First-principles data

rubidium scandium plutonium selenide Rb2ScPuSe4 (P2/m, no. 10)
functional: r2SCAN+rVV10
hull distance: 17 meV/atom
cohesive energy E_c: 4.38 eV/atom
density: 5.46 g/cm³
SOC-corrected formation energy: -1.818 eV/atom

C14H18I2N2P2 (P21, no. 4)
functional: r2SCAN+rVV10
electron DOS effective mass: 8.6 m0
conduction band effective density of states N_c at 300 K: 6.3e+20 per cm³
E_CB2 − E_CB1: 0.02 eV
hole effective mass m_p*: 2.5 m0
valence-band density-of-states effective mass: 4.8 m0
effective DOS N_v (T = 300 K): 2.6e+20 per cm³